Simulation summary

We ran r2SCAN meta-GGA on Pd2Zn (No. 62) and found that its product of λ and the phonons' mean square energy is 28.9 meV² and its logarithmic mean energy of the phonons that couple in r2SCAN, with any correction for spin-orbit coupling is 12.7 meV.